Within r2SCAN, InSbS<sub>4</sub> (I-4) is found to have a cell volume V of 346.9 Å³ and a number of formula units Z of 2.

V<sub>3</sub>Te (Pm-3n) was studied in HSE06, where its cell volume V equals 113.8 Å³, its number of atoms in the cell equals 8 and its volume per atom equals 14.23 Å³.

Pb<sub>2</sub>NiF<sub>6</sub> (P-3) was studied in BEEF-vdW, where its cell volume V equals 131.7 Å³ and its number of formula units Z equals 1.

Sr<sub>5</sub>Al<sub>5</sub>Ge (P-6m2) was studied in r2SCAN+rVV10, where its cell volume V equals 304.9 Å³ and its number of formula units Z equals 1.

Co<sub>3</sub>Zn<sub>5</sub>Ga<sub>4</sub> (P4/mmm) was studied in r2SCAN, where its cell volume V (Z = 1) equals 159.4 Å³.

Within vdW-DF2, LiY<sub>2</sub>C<sub>3</sub>O<sub>9</sub>F (P-6m2) is found to have a cell volume V of 177.3 Å³ and a number of formula units Z of 1.

SnSi<sub>2</sub>O<sub>6</sub> (C2) was studied in PBEsol, where its cell volume V (Z = 2) equals 254.1 Å³.

Within r2SCAN, Sr<sub>6</sub>InSi<sub>2</sub> (Immm) is found to have a cell volume V of 1316 Å³ and a number of atoms in the cell of 36.

Li2Ti2O5 (P2/m) was studied in r2SCAN, where its cell volume V (Z = 2) equals 175.9 Å³.

Within r2SCAN, ordered SnS<sub>0.5</sub>Te<sub>0.5</sub> (Cm) is found to have a cell volume V (8 atoms) of 234.0 Å³.

L12 Ni<sub>3</sub>Ge (Pm-3m) was studied in MACE-MPA-0 (machine-learned potential), where its cell volume V (4 atoms) equals 45.74 Å³.

Within r2SCAN, Ti<sub>2</sub>MoB<sub>2</sub> (P4/mbm) is found to have a cell volume V (10 atoms) of 114.5 Å³.

NaMg<sub>4</sub>AlP<sub>4</sub> (C2/m) was studied in r2SCAN, where its cell volume V (40 atoms) equals 795.2 Å³ and its volume per atom equals 19.88 Å³.

Ni2BeGe2 (Pnma) was studied in r2SCAN, where its cell volume V equals 239.6 Å³ and its number of formula units Z equals 4.

HMnO<sub>2</sub> (I4/m) was studied in r2SCAN, where its cell volume V (Z = 8) equals 349.3 Å³ and its volume per atom equals 10.92 Å³.

Within r2SCAN, Al<sub>5</sub>AsSb<sub>4</sub> (R3m) is found to have a cell volume V (hexagonal axes) of 843.4 Å³ and a number of formula units Z of 3.